Simulation summary

When Cu1 S2 Y1 (P21/c, #14) is calculated with r2SCAN, the 4d-projected electron count per Y site in the occupied bands is 1.8, the 3d-projected electron count per Cu site in the occupied bands is 9.7, the centroid of the occupied Cu 3d PDOS (E_VBM = 0) is -2.12 eV, the 3p-projected electron count per S site in the occupied bands is 4.8 and the centroid of the occupied S 3p PDOS (E_VBM = 0) is -3.38 eV.
When vanadium at the Ge position in As4 Ge1 Na8 (Fd-3m, #227) (in the growth environment that most promotes this defect) is calculated with r2SCAN with HSE06 band edges (remark: Its formation energy is below zero at every Fermi level, so either the crystal takes up this defect in bulk, or a competing phase that would limit it isn't listed), the formation energy E_f of the defect with charge +1 for a Fermi level at the top of the valence band is -1.03 eV and the formation energy E_f of the defect with charge 0 for a Fermi level at the top of the valence band is -0.34 eV.
When Cl2 Cs1 O3 Se1 Y1 (P21/c, #14) is calculated with r2SCAN+rVV10, the electron effective mass along b is 3.3 m₀ and the me* along a is 4.3 m₀.
When F6 H1 Rb1 Ru1 (P1, #1) is calculated with r2SCAN shifted to the HSE06 gap, the refractive index n (λ → ∞) is 1.53, the optical permittivity ε_opt is 2.35, the real refractive index (589 nm) is 1.55, the zero-frequency electronic birefringence Δn(0) is 0.110, the birefringence (λ = 589 nm) is 0.119 and the threshold energy for direct absorption of 1 per micrometer is 4.01 eV.